First-principles data

1. HfSiS–phosphorene monolayer interface: r²SCAN+rVV10 ideal work of separation (unrelaxed) 0.306 J/m², sheet-to-surface distance 3.35 Å, contact work function 4.75 eV, vacuum level (VL) shift due to the added sheet -0.0200 eV
2. CdI2-type VCl2 (P-3m1): r²SCAN+U+rVV10 ΔE_hull 0.0 meV atom⁻¹, ρ_calc 3.13 g/cm3; vs expt.: density = 3.09 g/cm³ (hexagonal)